Simulation summary

At the r2SCAN+rVV10 level, rhombohedral InGeSe3 (R-3) shows a net magnetic moment of 0.00 μB/formula unit. At the r2SCAN+D4 level, orthorhombic La2HPO2 (Cmcm) shows a net magnetic moment of 0.00 μB/formula unit. At the GGA-PBEsol level, FeGa4 (P4/mmm) (remark: other calculations of this phase find no net moment) shows a net magnetic moment of 1.4 μB/formula unit. At the GGA-PBEsol level, SrSn2 (R-3m) shows a net magnetic moment of 0.00 μB/formula unit. According to r²SCAN, tetragonal Sr2As (I4/mmm) has a net magnetic moment of 0.00 μB/formula unit. At the r2SCAN+rVV10 level, tetragonal In4Tl2GeSe8 (P4) shows a net magnetic moment of 0.00 μB/formula unit. At the r²SCAN level, tetragonal Cs8Sb (I4/m) shows a net magnetic moment of 0.00 μB/formula unit. According to BLYP, kamiokite (Mo3Fe2O8) (remark: in its own antiferromagnetic order) has a net magnetic moment of 0.00 μB/formula unit.